Formula & Symmetry & System & Functional & Remark & Result \\
\hline
Fe$_{1-x}$Mo$_x$ (x = 0.5) & Im$\bar{3}$m & substitutionally disordered alloy & r²SCAN & - & mean abs. μ$_{spin}$ in Fe spheres 2.68 Bohr magnetons; mean abs. μ$_{spin}$ in Mo spheres 0.13 Bohr magnetons \\
Zr$_x$Mo$_{1-x}$S$_2$ (x = 0.952) & P$\bar{3}$m1 & substitutionally disordered alloy & r2SCAN+rVV10 & - & mean abs. μ$_{spin}$ in Mo spheres 1.26 Bohr magnetons \\
CaCu$_3$Mn$_3$TiO$_{12}$ & Im$\bar{3}$ & substitutionally disordered alloy & r2SCAN+U & - & mean abs. μ$_{spin}$ in Cu spheres 0.64 Bohr magnetons; mean abs. μ$_{spin}$ in Mn spheres 2.56 Bohr magnetons; mean abs. μ$_{spin}$ in O spheres 0.07 Bohr magnetons \\
Bi1.75Cr0.25S3 & P1 & random alloy & r2SCAN+rVV10 & The cell didn't keep the structure that is given, since its atoms moved up to 1.4 Å from their sites, so its values are those of a distorted form & mean abs. μ$_{spin}$ in Cr spheres 2.75 Bohr magnetons \\
MnPt$_{1-x}$Rh$_x$ (x = 0.75) & Pm$\bar{3}$m & substitutionally disordered alloy & r²SCAN & - & mean abs. μ$_{spin}$ in Mn spheres 3.96 Bohr magnetons; mean abs. μ$_{spin}$ in Pt spheres 0.09 Bohr magnetons; mean abs. μ$_{spin}$ in Rh spheres 0.15 Bohr magnetons \\
Sc0.5V0.5N & Fm-3m & random alloy & r²SCAN & - & mean abs. μ$_{spin}$ in V spheres 1.15 Bohr magnetons \\
ZrFeSi$_{1-x}$P$_x$ (x = 0.75) & Pnma & substitutionally disordered alloy & r²SCAN & - & mean abs. μ$_{spin}$ in Fe spheres 2.33 Bohr magnetons \\
Lu0.375Gd0.625TaO4 & P2/c & random alloy & r²SCAN & - & mean abs. μ$_{spin}$ in Gd spheres 6.87 Bohr magnetons \\
Gd$_x$Y$_{1-x}$AlO$_3$ (x = 0.5) & Pnma & substitutionally disordered alloy & r²SCAN & - & mean abs. μ$_{spin}$ in Gd spheres 6.86 Bohr magnetons \\
V$_{1-x}$Cr$_x$ (x = 0.75) & Im$\bar{3}$m & substitutionally disordered alloy & r²SCAN & - & mean abs. μ$_{spin}$ in Cr spheres 2.29 Bohr magnetons; mean abs. μ$_{spin}$ in V spheres 1.20 Bohr magnetons \\